Formula  Symmetry  Functional  Conventional cell volume (28 atoms) [Å³]  Volume per atom [Å³]
Ge₅Si₉  C2  Tersoff (force field)  585.4  20.91